Calculated properties

- orthorhombic Nb₈SrO₁₄ (Pbam, no. 55): r²SCAN + spin-orbit coupling (remark: The undoped crystal's own electrons and holes change the coefficient by 10 μV/K or more up to 10¹⁸ per cm³ at 300 K, up to 10²⁰ at 600 K and up to 10²¹ at 900 K, and the second set's often at heavier doping and lower temperature too. Those values, of which some even have their sign reversed, hang on the gap, and on giving electrons and holes the same relaxation time. r2SCAN usually makes a gap too narrow. HSE06 gives these bands a gap of 0.92 eV) undoped thermopower at 300 K with ∇T along a -274 μV/K, undoped thermopower at 600 K with ∇T along a -228 μV/K, undoped thermopower at 900 K with ∇T along a -176 μV/K, Seebeck coefficient along b at zero doping and T = 300 K 166 μV/K, Seebeck coefficient along b at zero doping and T = 600 K 30 μV/K, Seebeck coefficient along b at zero doping and T = 900 K -6 μV/K
- orthorhombic lithium ozonide (Imm2, no. 44), [010]–[100] shear strain: +3.6%: DFT-r2SCAN average nearest-neighbour interatomic distance 1.529 Å, shortest center-to-vertex distance in the Li coordination polyhedron 2.063 Å, d_max from Li to its first coordination shell 2.221 Å
- BaSrV4N8 (P-31m): DFT-r2SCAN formation energy relative to the convex hull 0.0 meV per atom, atomisation energy per atom 5.54 eV atom⁻¹, ρ 4.35 g/cm3
- orthorhombic LuK₃As₂ (Ibam, no. 72): r²SCAN+rVV10 effective mass of holes in the c direction 0.52 m₀, hole eff. mass (a direction) 2.3 m₀, hole effective mass along b 25 m₀
- Zn2Sn2As3P (C2), P vacancy, in the growth that favours it most: r²SCAN+rVV10 with HSE06 band edges (remark: further charges may be stable) formation energy with the Fermi level at midgap 1.38 eV
- L12 Cu₃Au: DFT-HSE06 computed energy gap 0.00 eV [lab value: band gap 0 eV (a metal, no gap)]
- cubic TlSr (Pm-3m, no. 221): DFT-r2SCAN interband ε_2 at 0.5 eV 46, interband ε_2 at 0.75 eV 25, interband ε_2 at 1 eV 21, interband ε_2 at 1.25 eV 18, interband ε_2 at 1.5 eV 14, interband ε_2 at 2 eV 5.3
- tetragonal SnRh₅Sc₂Si₂ (P4/mbm, no. 127): DFT-r2SCAN DOS at E_F with SOC 0.40 per eV per atom